Calculated properties

Crystal & Symmetry & Case & Functional & Remark & Result \\
\hline
rhombohedral PbTi$_{4}$P$_{6}$O$_{24}$ & R-3 & p-type conduction & r²SCAN with spin–orbit coupling & The holes are so heavy that they may hop rather than move in bands, which the calculation assumes & Seebeck coefficient (1e+18 cm⁻³ doping, 600 K) 823 μV/K; Seebeck coefficient (1e+19 cm⁻³ doping, 600 K) 625 μV/K; Seebeck coefficient (1e+20 cm⁻³ doping, 600 K) 427 μV/K; Seebeck coefficient (1e+21 cm⁻³ doping, 600 K) 228 μV/K \\
BCl₂H₄KZn & P2₁/m & n-type conduction & r²SCAN with spin–orbit coupling & - & Seebeck coefficient (1e+18 cm⁻³ doping, 600 K) -527 μV/K; Seebeck coefficient (1e+19 cm⁻³ doping, 600 K) -331 μV/K; Seebeck coefficient (1e+20 cm⁻³ doping, 600 K) -151 μV/K; Seebeck coefficient (1e+21 cm⁻³ doping, 600 K) -55 μV/K \\
orthorhombic CoNbSi & Pnma & n-type conduction & r²SCAN with spin–orbit coupling & The undoped crystal's own electrons and holes change the coefficient by 10 μV/K or more up to 10²¹ per cm³ at 300 K, up to 10²¹ at 600 K and up to 10²¹ at 900 K, and the second set's often at heavier doping and lower temperature too. Those values, of which some even have their sign reversed, hang on the overlap, and on giving electrons and holes the same relaxation time & Seebeck coefficient (1e+18 cm⁻³ doping, 600 K) 2 μV/K; Seebeck coefficient (1e+19 cm⁻³ doping, 600 K) 2 μV/K; Seebeck coefficient (1e+20 cm⁻³ doping, 600 K) 2 μV/K; Seebeck coefficient (1e+21 cm⁻³ doping, 600 K) -10 μV/K \\
half-Heusler SnRhNb & - & p-type conduction & HSE06 with spin–orbit coupling & - & Seebeck coefficient (1e+18 cm⁻³ doping, 600 K) 743 μV/K; Seebeck coefficient (1e+19 cm⁻³ doping, 600 K) 545 μV/K; Seebeck coefficient (1e+20 cm⁻³ doping, 600 K) 355 μV/K; Seebeck coefficient (1e+21 cm⁻³ doping, 600 K) 199 μV/K \\
monoclinic Sc$_{2}$CaSe$_{4}$ & P2/m & n-type conduction & r²SCAN with spin–orbit coupling & The undoped crystal's own electrons and holes change the coefficient by 10 μV/K or more up to 10¹⁸ per cm³ at 900 K, and the second set's often at heavier doping and lower temperature too. Those values hang on the gap, and on giving electrons and holes the same relaxation time. r2SCAN usually makes a gap too narrow. HSE06 gives these bands a gap of 1.42 eV & Seebeck coefficient (1e+18 cm⁻³ doping, 600 K) -579 μV/K; Seebeck coefficient (1e+19 cm⁻³ doping, 600 K) -383 μV/K; Seebeck coefficient (1e+20 cm⁻³ doping, 600 K) -202 μV/K; Seebeck coefficient (1e+21 cm⁻³ doping, 600 K) -76 μV/K \\
monoclinic Pd$_{2}$Ni$_{2}$Ti$_{2}$ZrAs$_{4}$ & Pm & p-type conduction & r²SCAN with spin–orbit coupling & The undoped crystal's own electrons and holes change the coefficient by 10 μV/K or more up to 10²⁰ per cm³ at 300 K, up to 10²¹ at 600 K and up to 10²¹ at 900 K, and the second set's often at heavier doping and lower temperature too. Those values, of which some even have their sign reversed, hang on the overlap, and on giving electrons and holes the same relaxation time. r2SCAN can close a real gap & Seebeck coefficient (1e+18 cm⁻³ doping, 600 K) -8 μV/K; Seebeck coefficient (1e+19 cm⁻³ doping, 600 K) -8 μV/K; Seebeck coefficient (1e+20 cm⁻³ doping, 600 K) -1 μV/K; Seebeck coefficient (1e+21 cm⁻³ doping, 600 K) 39 μV/K \\
CsPt2Se3 & R-3m & holes & HSE06 with spin–orbit coupling & - & Seebeck coefficient (1e+18 cm⁻³ doping, 600 K) 726 μV/K; Seebeck coefficient (1e+19 cm⁻³ doping, 600 K) 528 μV/K; Seebeck coefficient (1e+20 cm⁻³ doping, 600 K) 332 μV/K; Seebeck coefficient (1e+21 cm⁻³ doping, 600 K) 154 μV/K \\
Ag2ZnSnS4 & I-42m & electrons & r²SCAN with spin–orbit coupling & The undoped crystal's own electrons and holes change the coefficient by 10 μV/K or more up to 10¹⁸ per cm³ at 900 K, and the second set's often at heavier doping and lower temperature too. Those values hang on the gap, and on giving electrons and holes the same relaxation time. r2SCAN usually makes a gap too narrow. HSE06 gives these bands a gap of 1.34 eV & Seebeck coefficient (1e+18 cm⁻³ doping, 600 K) -351 μV/K; Seebeck coefficient (1e+19 cm⁻³ doping, 600 K) -171 μV/K; Seebeck coefficient (1e+20 cm⁻³ doping, 600 K) -60 μV/K \\
MgRuSn4 & I4/mcm & electrons & r²SCAN with spin–orbit coupling & The undoped crystal's own electrons and holes change the coefficient by 10 μV/K or more up to 10²¹ per cm³ at 300 K, up to 10²¹ at 600 K and up to 10²¹ at 900 K, and the second set's often at heavier doping and lower temperature too. Those values hang on the overlap, and on giving electrons and holes the same relaxation time. HSE06 gives these bands no gap & Seebeck coefficient (1e+18 cm⁻³ doping, 600 K) -2 μV/K; Seebeck coefficient (1e+19 cm⁻³ doping, 600 K) -2 μV/K; Seebeck coefficient (1e+20 cm⁻³ doping, 600 K) -5 μV/K; Seebeck coefficient (1e+21 cm⁻³ doping, 600 K) -25 μV/K \\
hexagonal Zn$_{3}$Sr$_{4}$F$_{14}$ & P-62m & n-type conduction & HSE06 with spin–orbit coupling & - & Seebeck coefficient (1e+18 cm⁻³ doping, 600 K) -508 μV/K; Seebeck coefficient (1e+19 cm⁻³ doping, 600 K) -312 μV/K; Seebeck coefficient (1e+20 cm⁻³ doping, 600 K) -135 μV/K \\
monoclinic Ti$_{2}$SrO$_{5}$ & C2 & n-type conduction & r²SCAN with spin–orbit coupling & - & Seebeck coefficient (1e+18 cm⁻³ doping, 600 K) -608 μV/K; Seebeck coefficient (1e+19 cm⁻³ doping, 600 K) -411 μV/K; Seebeck coefficient (1e+20 cm⁻³ doping, 600 K) -220 μV/K; Seebeck coefficient (1e+21 cm⁻³ doping, 600 K) -74 μV/K \\
orthorhombic CoWB & Pnma & n-type conduction & HSE06 with spin–orbit coupling & - & Seebeck coefficient (1e+18 cm⁻³ doping, 600 K) -10 μV/K; Seebeck coefficient (1e+19 cm⁻³ doping, 600 K) -10 μV/K; Seebeck coefficient (1e+20 cm⁻³ doping, 600 K) -11 μV/K; Seebeck coefficient (1e+21 cm⁻³ doping, 600 K) -15 μV/K \\
elpasolite Rb2NaYF6 & Fm-3m & electrons & HSE06 with spin–orbit coupling & - & Seebeck coefficient (1e+18 cm⁻³ doping, 600 K) -496 μV/K; Seebeck coefficient (1e+19 cm⁻³ doping, 600 K) -300 μV/K; Seebeck coefficient (1e+20 cm⁻³ doping, 600 K) -126 μV/K \\
BaSr4O5 & C2/m & electrons & r²SCAN with spin–orbit coupling & - & Seebeck coefficient (1e+18 cm⁻³ doping, 600 K) -605 μV/K; Seebeck coefficient (1e+19 cm⁻³ doping, 600 K) -408 μV/K; Seebeck coefficient (1e+20 cm⁻³ doping, 600 K) -219 μV/K; Seebeck coefficient (1e+21 cm⁻³ doping, 600 K) -73 μV/K \\
stillwellite-type strontium boroarsenate & - & n-type conduction & HSE06 with spin–orbit coupling & - & Seebeck coefficient (1e+18 cm⁻³ doping, 600 K) -497 μV/K; Seebeck coefficient (1e+19 cm⁻³ doping, 600 K) -302 μV/K; Seebeck coefficient (1e+20 cm⁻³ doping, 600 K) -127 μV/K \\
monoclinic AlAgGe$_{2}$O$_{6}$ & C2/c & p-type conduction & r²SCAN with spin–orbit coupling & - & Seebeck coefficient (1e+18 cm⁻³ doping, 600 K) 736 μV/K; Seebeck coefficient (1e+19 cm⁻³ doping, 600 K) 537 μV/K; Seebeck coefficient (1e+20 cm⁻³ doping, 600 K) 339 μV/K; Seebeck coefficient (1e+21 cm⁻³ doping, 600 K) 144 μV/K \\
tetragonal GaInCu$_{2}$Te$_{4}$ & I-4 & p-type conduction & HSE06 with spin–orbit coupling & - & Seebeck coefficient (1e+18 cm⁻³ doping, 600 K) 530 μV/K; Seebeck coefficient (1e+19 cm⁻³ doping, 600 K) 334 μV/K; Seebeck coefficient (1e+20 cm⁻³ doping, 600 K) 158 μV/K; Seebeck coefficient (1e+21 cm⁻³ doping, 600 K) 57 μV/K \\
orthorhombic LaInO3 & Pnma & electrons & r²SCAN with spin–orbit coupling & - & Seebeck coefficient (1e+18 cm⁻³ doping, 600 K) -488 μV/K; Seebeck coefficient (1e+19 cm⁻³ doping, 600 K) -293 μV/K; Seebeck coefficient (1e+20 cm⁻³ doping, 600 K) -120 μV/K \\
NaReO4 & I41/a & electrons & r²SCAN with spin–orbit coupling & - & Seebeck coefficient (1e+18 cm⁻³ doping, 600 K) -727 μV/K; Seebeck coefficient (1e+19 cm⁻³ doping, 600 K) -529 μV/K; Seebeck coefficient (1e+20 cm⁻³ doping, 600 K) -332 μV/K; Seebeck coefficient (1e+21 cm⁻³ doping, 600 K) -144 μV/K \\
triclinic SrGe$_{2}$O$_{5}$ & P-1 & p-type conduction & r²SCAN with spin–orbit coupling & - & Seebeck coefficient (1e+18 cm⁻³ doping, 600 K) 780 μV/K; Seebeck coefficient (1e+19 cm⁻³ doping, 600 K) 582 μV/K; Seebeck coefficient (1e+20 cm⁻³ doping, 600 K) 383 μV/K; Seebeck coefficient (1e+21 cm⁻³ doping, 600 K) 185 μV/K \\
orthorhombic Mg$_{2}$PO$_{4}$Cl & Pna2$_{1}$ & p-type conduction & r²SCAN with spin–orbit coupling & The holes are so heavy that they may hop rather than move in bands, which the calculation assumes & Seebeck coefficient (1e+18 cm⁻³ doping, 600 K) 865 μV/K; Seebeck coefficient (1e+19 cm⁻³ doping, 600 K) 667 μV/K; Seebeck coefficient (1e+20 cm⁻³ doping, 600 K) 468 μV/K; Seebeck coefficient (1e+21 cm⁻³ doping, 600 K) 268 μV/K \\
orthorhombic Cs$_{2}$SiP$_{2}$ & Ibam & p-type conduction & HSE06 with spin–orbit coupling & - & Seebeck coefficient (1e+18 cm⁻³ doping, 600 K) 595 μV/K; Seebeck coefficient (1e+19 cm⁻³ doping, 600 K) 398 μV/K; Seebeck coefficient (1e+20 cm⁻³ doping, 600 K) 212 μV/K; Seebeck coefficient (1e+21 cm⁻³ doping, 600 K) 73 μV/K \\
La2CuAlS5 & Cmc21 & electrons & HSE06 with spin–orbit coupling & - & Seebeck coefficient (1e+18 cm⁻³ doping, 600 K) -545 μV/K; Seebeck coefficient (1e+19 cm⁻³ doping, 600 K) -348 μV/K; Seebeck coefficient (1e+20 cm⁻³ doping, 600 K) -163 μV/K; Seebeck coefficient (1e+21 cm⁻³ doping, 600 K) -40 μV/K \\
monoclinic caesium trivanadate & P2$_{1}$/m & p-type conduction & r²SCAN with spin–orbit coupling & The holes are so heavy that they may hop rather than move in bands, which the calculation assumes & Seebeck coefficient (1e+18 cm⁻³ doping, 600 K) 807 μV/K; Seebeck coefficient (1e+19 cm⁻³ doping, 600 K) 609 μV/K; Seebeck coefficient (1e+20 cm⁻³ doping, 600 K) 410 μV/K; Seebeck coefficient (1e+21 cm⁻³ doping, 600 K) 209 μV/K \\
tetragonal ordered Ba$_{0.5}$Sr$_{0.5}$F$_{2}$ & I4$_{1}$/amd & n-type conduction & HSE06 with spin–orbit coupling & - & Seebeck coefficient (1e+18 cm⁻³ doping, 600 K) -496 μV/K; Seebeck coefficient (1e+19 cm⁻³ doping, 600 K) -300 μV/K; Seebeck coefficient (1e+20 cm⁻³ doping, 600 K) -126 μV/K \\
AgIn3Se5 & P1 & holes & r²SCAN with spin–orbit coupling & The undoped crystal's own electrons and holes change the coefficient by 10 μV/K or more up to 10¹⁸ per cm³ at 900 K, and the second set's often at heavier doping and lower temperature too. Those values hang on the gap, and on giving electrons and holes the same relaxation time. r2SCAN usually makes a gap too narrow. HSE06 gives these bands a gap of 1.28 eV & Seebeck coefficient (1e+18 cm⁻³ doping, 600 K) 624 μV/K; Seebeck coefficient (1e+19 cm⁻³ doping, 600 K) 428 μV/K; Seebeck coefficient (1e+20 cm⁻³ doping, 600 K) 247 μV/K; Seebeck coefficient (1e+21 cm⁻³ doping, 600 K) 106 μV/K \\
monoclinic trilithium tantalate & P2/c & n-type conduction & HSE06 with spin–orbit coupling & - & Seebeck coefficient (1e+18 cm⁻³ doping, 600 K) -774 μV/K; Seebeck coefficient (1e+19 cm⁻³ doping, 600 K) -576 μV/K; Seebeck coefficient (1e+20 cm⁻³ doping, 600 K) -378 μV/K; Seebeck coefficient (1e+21 cm⁻³ doping, 600 K) -182 μV/K \\
monoclinic SnGeO$_{3}$ & P2$_{1}$/c & p-type conduction & r²SCAN with spin–orbit coupling & - & Seebeck coefficient (1e+18 cm⁻³ doping, 600 K) 664 μV/K; Seebeck coefficient (1e+19 cm⁻³ doping, 600 K) 466 μV/K; Seebeck coefficient (1e+20 cm⁻³ doping, 600 K) 271 μV/K; Seebeck coefficient (1e+21 cm⁻³ doping, 600 K) 96 μV/K \\
hexagonal ordered W$_{0.75}$Mo$_{0.25}$Se$_{2}$ & P-6m2 & p-type conduction & r²SCAN with spin–orbit coupling & The undoped crystal's own electrons and holes change the coefficient by 10 μV/K or more up to 10¹⁸ per cm³ at 900 K, and the second set's often at heavier doping and lower temperature too. Those values hang on the gap, and on giving electrons and holes the same relaxation time. r2SCAN usually makes a gap too narrow. HSE06 gives these bands a gap of 1.31 eV & Seebeck coefficient (1e+18 cm⁻³ doping, 600 K) 607 μV/K; Seebeck coefficient (1e+19 cm⁻³ doping, 600 K) 411 μV/K; Seebeck coefficient (1e+20 cm⁻³ doping, 600 K) 226 μV/K; Seebeck coefficient (1e+21 cm⁻³ doping, 600 K) 70 μV/K \\
beta-Sr$_{2}$GeN$_{2}$ & - & n-type conduction & r²SCAN with spin–orbit coupling & The undoped crystal's own electrons and holes change the coefficient by 10 μV/K or more up to 10²⁰ per cm³ at 300 K, up to 10²⁰ at 600 K and up to 10²⁰ at 900 K, and the second set's often at heavier doping and lower temperature too. Those values hang on the overlap, and on giving electrons and holes the same relaxation time. r2SCAN can close a real gap. HSE06 gives these bands a gap of 0.01 eV & Seebeck coefficient (1e+18 cm⁻³ doping, 600 K) -20 μV/K; Seebeck coefficient (1e+19 cm⁻³ doping, 600 K) -24 μV/K; Seebeck coefficient (1e+20 cm⁻³ doping, 600 K) -57 μV/K; Seebeck coefficient (1e+21 cm⁻³ doping, 600 K) -43 μV/K \\
orthorhombic PdSr$_{2}$F$_{6}$ & Cmce & p-type conduction & HSE06 with spin–orbit coupling & The holes are so heavy that they may hop rather than move in bands, which the calculation assumes & Seebeck coefficient (1e+18 cm⁻³ doping, 600 K) 813 μV/K; Seebeck coefficient (1e+19 cm⁻³ doping, 600 K) 614 μV/K; Seebeck coefficient (1e+20 cm⁻³ doping, 600 K) 416 μV/K; Seebeck coefficient (1e+21 cm⁻³ doping, 600 K) 212 μV/K \\
beta-potassium silyl & - & p-type conduction & r²SCAN with spin–orbit coupling & - & Seebeck coefficient (1e+18 cm⁻³ doping, 600 K) 721 μV/K; Seebeck coefficient (1e+19 cm⁻³ doping, 600 K) 523 μV/K; Seebeck coefficient (1e+20 cm⁻³ doping, 600 K) 324 μV/K; Seebeck coefficient (1e+21 cm⁻³ doping, 600 K) 125 μV/K \\